r2SCAN run on tetragonal La2Ir3CuAs4 in P-4m2, tetragonal finished: nearest neighbours (Ir–As) = 2.46 Å, nearest neighbours (Cu–As) = 2.54 Å, nearest neighbours (La–As) = 3.27 Å
r2SCAN+rVV10 run on CsTiSeS2 in P-1 finished: calculated band gap = 1.13 eV
r2SCAN with HSE06 band edges run on hexagonal TmAl3C3 in P63/mmc, hexagonal, C monovacancy, Wyckoff position 4f (1/3, 2/3, 0.09) (remark: further charges may be stable; 4f levels left out) finished: transition level above valence band (+2/+1) = 0.69 eV, transition level below conduction band (+2/+1) = 0.01 eV, transition level above valence band (+1/0) = 0.69 eV, transition level below conduction band (+1/0) = 0.00 eV
r2SCAN run on melt-quenched amorphous Fe–Ga–B (56 at.% Fe, 9 at.% Ga and 35 at.% B) (remark: a learned potential made the glass) finished: density = 7.030 g/cm³, mean coordination = 11.735, mean bond length = 2.387 Å, formation energy = -0.009 eV/atom
HSE06+SOC run on rhombohedral Sr2Zr7O16 in R-3, rhombohedral, p-type transport finished: Seebeck coefficient at 300 K (doping 1e+18 per cm³) = 652 μV/K, Seebeck coefficient at 300 K (doping 1e+19 per cm³) = 454 μV/K, Seebeck coefficient at 300 K (doping 1e+20 per cm³) = 257 μV/K, Seebeck coefficient at 300 K (doping 1e+21 per cm³) = 74 μV/K
r2SCAN run on NiFeS4 in P21/c, at 600 K finished: lattice thermal conductivity = 8.2 W/(m K), isotopically pure lattice thermal conductivity = 8.4 W/(m K), lattice thermal conductivity in 100 nm grains = 6.3 W/(m K), lattice thermal diffusivity = 2.9 mm²/s, isochoric heat capacity = 2.80 MJ/(m³ K), heat capacity weighted anharmonic linewidth percent of frequency = 1.3
r2SCAN run on rhombohedral Mg2InIrO6 in R3, rhombohedral finished: volume = 11.0 Å³ per atom
r2SCAN run on tetragonal ordered Hf0.875Zr0.125O2 in I-4m2, tetragonal finished: bulk over shear modulus = 3.11, longitudinal sound speed = 5.36 km/s, transverse sound speed = 2.54 km/s, mean sound speed = 2.86 km/s, Debye temperature = 382 K, minimum lattice thermal conductivity = 1.2 W/(m K)
r2SCAN run on orthorhombic CaLaRu6B4 in Pmmm, orthorhombic finished: elastic constant (C44) = 64.9 GPa, elastic constant (C55) = 108 GPa, elastic constant (C66) = 106 GPa
r2SCAN run on monoclinic sodium tellurate(IV) (Na2TeO3) in P21/c, monoclinic finished: depth of the self-trapped hole's level = 1.39 eV, hole self-trapping energy = 0.322 eV
r2SCAN run on monoclinic Sc6Sn2SiTe3 in C2/m, monoclinic finished: density of states within about 0.4 eV of the Fermi level = 0.241 states/eV per atom, highest zone-centre vibration of the computed cell = 293.7 cm⁻¹, energy of mixing from Sc2SiTe and Sc2SnTe in the R-3m structure = 7.075 meV/atom
r2SCAN+rVV10 run on glassy In0.69Sn0.19W0.07Mg0.05Ox (remark: a learned potential made the glass; this method failed its lab check; its conductivities tend to be low) finished: Allen-Feldman thermal conductivity (100 K) = 0.413 W/(m K), Allen-Feldman thermal conductivity (150 K) = 0.539 W/(m K), Allen-Feldman thermal conductivity (200 K) = 0.628 W/(m K), Allen-Feldman thermal conductivity (250 K) = 0.690 W/(m K), Allen-Feldman thermal conductivity (400 K) = 0.785 W/(m K), Allen-Feldman thermal conductivity (500 K) = 0.814 W/(m K)